tetragonal chalcocite (copper(I) sulfide) was studied in r²SCAN+rVV10, where its lattice thermal conductivity in its best direction at 300 K by the Boltzmann equation in r2SCAN equals 1.32 W/(m K).
tetragonal Ga4GeSb2Se (space group I-4) (temperature: 300) was studied in r²SCAN+rVV10, where its lattice thermal conductivity in its best direction at 300 K by the Boltzmann equation in r2SCAN equals 11.08 W/(m K), its mean lattice thermal conductivity with one isotope of each element at 300 K by the Boltzmann equation in r2SCAN equals 10.72 W/(m K), its share of the heat-carrying phonons' scattering that is by four-phonon collisions at 300 K by the Boltzmann equation in r2SCAN equals 10.0 %, its free path beyond which half of the heat is carried at 300 K by the Boltzmann equation in r2SCAN equals 115.1 nm, its lattice thermal conductivity along a at 300 K by the Boltzmann equation in r2SCAN equals 11.08 W/(m K) and its lattice thermal conductivity along b at 300 K by the Boltzmann equation in r2SCAN equals 11.08 W/(m K).
rhombohedral CaGd2ThAs4 (space group R-3m) (temperature: 300) was studied in r²SCAN+rVV10 (remark: without scattering by spins), where its lattice thermal conductivity in its best direction at 300 K by the Boltzmann equation in r2SCAN equals 8.26 W/(m K), its mean lattice thermal conductivity with one isotope of each element at 300 K by the Boltzmann equation in r2SCAN equals 7.01 W/(m K), its lattice thermal conductivity along a at 300 K by the Boltzmann equation in r2SCAN equals 8.26 W/(m K), its lattice thermal conductivity along b at 300 K by the Boltzmann equation in r2SCAN equals 8.26 W/(m K) and its lattice thermal conductivity along c at 300 K by the Boltzmann equation in r2SCAN equals 4.28 W/(m K).
Within r²SCAN+rVV10, monoclinic TlIn5S7 (space group P21/m) is found to have a lattice thermal conductivity in its best direction at 300 K by the Boltzmann equation in r2SCAN of 1.40 W/(m K).
rhombohedral LuBiO3 (space group R3c) was studied in r2SCAN, where its lattice thermal conductivity in its best direction at 300 K by the Boltzmann equation in r2SCAN equals 3.49 W/(m K).
Within r2SCAN, rhombohedral GaAlF6 (space group R-3) (temperature: 300) is found to have a lattice thermal conductivity in its best direction at 300 K by the Boltzmann equation in r2SCAN of 15.38 W/(m K), a mean lattice thermal conductivity with one isotope of each element at 300 K by the Boltzmann equation in r2SCAN of 12.46 W/(m K), a share of the heat-carrying phonons' scattering that is by four-phonon collisions at 300 K by the Boltzmann equation in r2SCAN of 6.5 %, a free path beyond which half of the heat is carried at 300 K by the Boltzmann equation in r2SCAN of 24.5 nm, a lattice thermal conductivity along a at 300 K by the Boltzmann equation in r2SCAN of 10.96 W/(m K) and a lattice thermal conductivity along b at 300 K by the Boltzmann equation in r2SCAN of 10.96 W/(m K).
tetragonal Si2BP (space group I-42d) was studied in r2SCAN, where its lattice thermal conductivity in its best direction at 300 K by the Boltzmann equation in r2SCAN equals 164.96 W/(m K).
triclinic PaTa2B3O12 (space group P-1) was studied in r2SCAN, where its lattice thermal conductivity in its best direction at 300 K by the Boltzmann equation in r2SCAN equals 14.82 W/(m K).